Formula & Space group & Theory & Density of states at the Fermi energy [per eV per atom] \\
\hline
Cu5Si2S7 & C2, #5 & r2SCAN & 0.52 \\
Sr2GaSnBi & Pmmn, #59 & r²SCAN+rVV10 & 0.20 \\
Mg2Pd8In & C2/m, #12 & r2SCAN & 0.32 \\
VMo2Cr & F-43m, #216 & r2SCAN & 0.52 \\
Sc6C2S & P-31m, #162 & r2SCAN & 0.70 \\
V3Mo3Ge2 & R32 & r2SCAN & 0.39 \\
Rh2Zn2Al7 & C2/m, #12 & r2SCAN & 0.22 \\
PdCuAu2 & Fm-3m & r2SCAN & 0.29 \\
Sc6Si2Bi & Immm, #71 & r2SCAN & 0.67 \\
YScAg2 & P4/mmm, #123 & r2SCAN & 0.64 \\
Sc4CuS2 & Cmcm, #63 & r2SCAN & 0.43 \\
Sc2Co2In & Immm, #71 & r2SCAN & 0.64 \\
TiNbCAs & P6_3mc, #186 & r2SCAN & 0.21 \\
Sr3Pd4Zn2 & C2/m, #12 & r2SCAN & 0.43 \\
AgNbSe2 & P6_3/mmc, #194 & r2SCAN & 0.15 \\
ErNiGe3 & Cmmm, #65 & r2SCAN & 0.25 \\
LaTi2Ni2 & I4/mmm, #139 & r2SCAN & 0.79 \\
CaRu2B6 & Immm, #71 & r2SCAN & 0.38 \\
TaWAl6 & P4/mmm, #123 & r2SCAN & 0.40 \\
Y6As2TeSe3 & C2/m, #12 & r²SCAN+rVV10 & 0.32 \\
La5NiGe3 & P63/mcm & r2SCAN & 0.77 \\
Ca3RhGe3 & Cmcm, #63 & r2SCAN & 0.49 \\
Cr2VS4 & Pbam, #55 & r2SCAN & 0.38 \\
Hf2CoRh & Fm-3m, #225 & r2SCAN & 0.52 \\
CaNi2O4 & Cmcm & r²SCAN+U & 0.17 \\
HfRhIrSn & F-43m, #216 & r2SCAN & 0.44 \\
Sc4Nb2Sn3N3 & C2/c, #15 & r2SCAN & 0.37 \\
Sc2GaGe & Amm2, #38 & r2SCAN & 0.61 \\
La4S3 & R-3m, #166 & r²SCAN+rVV10 & 0.46 \\
Ba3Sr3InGa2 & P-62m, #189 & r2SCAN & 0.50 \\
Ce2Co15Al2 & R-3m & r2SCAN & 0.74 \\
NbCuZnIn & Pmmm & r2SCAN & 0.39 \\